Within r2SCAN+rVV10, trigonal Re2Cu8Al5 (P-3m1) is found to have a mass per unit volume of 8.81 g/cc, an energy above the convex hull of competing phases of 101 meV atom⁻¹, a crystal binding energy relative to isolated atoms of 4.66 eV per atom and a density of states at the Fermi level of 0.30 per eV per atom.